First-principles data

Task: estimate the r²SCAN+D4 result for Y₂HPO₂ in #63.
Answer: unit-cell volume (Z = 4) 352.6 Å³ and volume per atom 14.69 Å³

Task: estimate the PET-OMat-S (machine-learned potential) result for AlIn₂P₂As in #8.
Answer: unit cell volume 303.4 Å³ and number of atoms in the cell 12

Q: What does MACE-MPA-0 (machine-learned potential) give for SrZnO2 in Cmcm?
A: The volume of the unit cell (16 atoms) is 228.9 Å³.

Q: What does r2SCAN give for SnCdCu₂SeTe₃ in #1?
A: The cell volume V (Z = 2) is 460.7 Å³.

Q: What does r²SCAN+rVV10 give for Zn₂YNaSe₄ in #166?
A: The unit cell volume (hexagonal axes) is 578.2 Å³ and the number of atoms in the cell is 24.

Task: estimate the PBEsol result for PdTl2 in I4/mcm.
Answer: unit cell volume (Z = 4) 260.2 Å³

Q: What does rMS-RPBEl give for NbW₅ in #123?
A: The cell volume V (Z = 1) is 96.52 Å³ and the volume per atom is 16.09 Å³.

Q: What does LDA give for In₄TeSe₂S in #8?
A: The unit cell volume (16 atoms) is 455.1 Å³ and the volume per atom is 28.44 Å³.